Calculated properties

- Sr2Cu4AlSi3 (space group #115): DFT-r2SCAN ρλ product along the least favorable axis 16.5 ×10⁻¹⁶ Ω m²
- La8GeSe4S3 (space group R-3m): r²SCAN+rVV10 ρλ product along the least favorable axis 34.3 ×10⁻¹⁶ Ω m²
- YZr3Al8 (space group #156): DFT-r2SCAN ρλ product along the least favorable axis 31.2 ×10⁻¹⁶ Ω m²
- Y3PtSi3 (space group #12): DFT-r2SCAN ρλ product along the least favorable axis 33.1 ×10⁻¹⁶ Ω m²
- VBe12 (space group I4/mmm): DFT-r2SCAN ρλ product along the least favorable axis 28.0 ×10⁻¹⁶ Ω m²
- ZnInAl (space group #6): DFT-r2SCAN ρλ product along the least favorable axis 15.7 ×10⁻¹⁶ Ω m²
- Ca2Pd3Al4Si (space group #115): DFT-r2SCAN ρλ product along the least favorable axis 37.0 ×10⁻¹⁶ Ω m²
- Ni2Zr3B2N3 (space group #139): DFT-r2SCAN ρλ product along the least favorable axis 42.3 ×10⁻¹⁶ Ω m²
- KCuSbI6 (space group #5): r²SCAN+U+rVV10 ρλ product along the least favorable axis 93.8 ×10⁻¹⁶ Ω m²
- Sc2BC2 (space group I4/mmm): DFT-r2SCAN ρλ product along the least favorable axis 20.6 ×10⁻¹⁶ Ω m²
- Ba3YSb2O9 (space group #164): DFT-r2SCAN ρλ product along the least favorable axis 575 ×10⁻¹⁶ Ω m²
- Sc3Rh5Pd2P2 (space group #139): DFT-r2SCAN ρλ product along the least favorable axis 25.5 ×10⁻¹⁶ Ω m²
- CaSn2 (space group #65): DFT-r2SCAN ρλ product along the least favorable axis 21.3 ×10⁻¹⁶ Ω m²
- Zr4PdPt (space group #124): DFT-r2SCAN ρλ product along the least favorable axis 22.3 ×10⁻¹⁶ Ω m²
- Hf4AlN2 (space group #63): DFT-r2SCAN ρλ product along the least favorable axis 36.3 ×10⁻¹⁶ Ω m²
- BaLa4Sb5 (space group #71): r²SCAN+rVV10 ρλ product along the least favorable axis 45.3 ×10⁻¹⁶ Ω m²
- Sc2RuGaC (space group #123): DFT-r2SCAN ρλ product along the least favorable axis 13.9 ×10⁻¹⁶ Ω m²
- La3AuO (space group Pnma): r²SCAN+rVV10 ρλ product along the least favorable axis 39.8 ×10⁻¹⁶ Ω m²
- Ag6AlSn (space group #123): DFT-r2SCAN ρλ product along the least favorable axis 10.5 ×10⁻¹⁶ Ω m²
- Mg3Pt3In2 (space group #193): DFT-r2SCAN ρλ product along the least favorable axis 16.8 ×10⁻¹⁶ Ω m²
- CaPtAuAl2 (space group P4/nmm): DFT-r2SCAN ρλ product along the least favorable axis 20.4 ×10⁻¹⁶ Ω m²
- Zr3O (space group R32): DFT-r2SCAN ρλ product along the least favorable axis 59.3 ×10⁻¹⁶ Ω m²
- Ti6CBi (space group R-3m): DFT-r2SCAN ρλ product along the least favorable axis 31.7 ×10⁻¹⁶ Ω m²
- CaRh6Ge3Si (space group #187): DFT-r2SCAN ρλ product along the least favorable axis 20.5 ×10⁻¹⁶ Ω m²